Simulation summary

Q: What does r2SCAN+D3(BJ) give for C34H30N4S2 (P-1)?
A: The unit-cell volume is 672.8 Å³ and the number of atoms in the cell is 70.